First-principles data

Formula & Space group & Method & Result \\
\hline
orthorhombic LaFe$_2$SbAs & Cmcm, orthorhombic & PET-OMat-S (machine-learned potential) & conventional cell volume 378.9 Å³; number of atoms in the cell 20 \\
tetragonal Pb2HfNbO6 & No. 107 & SevenNet-0 (machine-learned potential) & conventional cell volume 284.7 Å³; number of atoms in the cell 20 \\
orthorhombic NaVTe$_3$ & C222$_1$, orthorhombic & r²SCAN & conventional cell volume (20 atoms) 605.1 Å³; volume per atom 30.25 Å³ \\
tetragonal TaRh & P4/nmm, tetragonal & r²SCAN & conventional cell volume (4 atoms) 64.08 Å³ \\
Sc5Ga3 & P63/mcm & GGA-PBEsol & conventional cell volume (Z = 2) 325.8 Å³ \\
orthorhombic V$_2$BeSi$_3$ & C222$_1$, orthorhombic & r²SCAN & conventional cell volume 289.9 Å³; number of formula units Z 4 \\
orthorhombic CsAuHgTe$_2$ & Cmme, orthorhombic & vdW-DF-cx & conventional cell volume 703.9 Å³; number of formula units Z 4 \\
orthorhombic K$_4$Mn$_3$F$_{12}$ & Cmmm, orthorhombic & r2SCAN+U & conventional cell volume 564.3 Å³; number of atoms in the cell 38; volume per atom 14.85 Å³ \\